{"compound": "orthorhombic antimony triselenide", "space_group": "Pnma, #62", "system": "point defect Sb_Se, Wyck. 4c, x/a = 0.11, y/b = 0.25, z/c = 0.96", "method": "r2SCAN+rVV10 with HSE06 band edges", "remark": "The perfect crystal gains by a distortion that a defect or a carrier set off in another calculation, so it is probably unstable at 0 K, and these numbers are for the undistorted form", "0–0 transition energy for electron capture starting from charge state 0 [eV]": 0.58, "reorganisation energy λ for electron capture by a centre of charge 0 [eV]": 0.19, "avg. phonon energy (e⁻ capture at q = 0) [meV]": 16, "PL band maximum ħω_max for radiative capture of a CBM electron in charge state 0 [eV]": 0.39}
{"compound": "V5W6Mo", "space_group": "Immm", "method": "r2SCAN", "colour parameter L*": 80, "redness (a*)": 1, "b*": 1, "CIELAB chroma C*": 1}
{"compound": "La1 O12 W4", "space_group": "Im-3m, #229", "method": "r2SCAN+U", "mean atomic volume [Å³ per atom]": 14}
{"compound": "orthorhombic LaInO3", "space_group": "Pnma", "system": "Re substituting for In, 25% Re", "method": "r2SCAN+SOC", "net magnetic moment of the simulation cell (spin only) [Bohr magnetons]": 1.928, "max. atomic spin moment m_s [Bohr magnetons]": 1.603, "maximum absolute site-resolved orbital moment m_orb [Bohr magnetons]": 0.089}